DFT results

Q: What does r²SCAN give for CoNiAl2 (P21)?
A: The unit-cell volume (8 atoms) is 95.16 Å³.

Task: estimate the r²SCAN result for ordered W0.5Mo0.5O3 (Pmma).
Answer: unit cell volume (16 atoms) 218.3 Å³ and volume per atom 13.64 Å³